Simulation summary

At the r2SCAN+rVV10 level, In2P4SnZn [#82] shows a theoretical density of 4.67 g/cm^3, a formation energy ΔE_cp relative to the most competing phases of 3 meV/atom and a cohesive energy E_c of 3.38 eV/atom.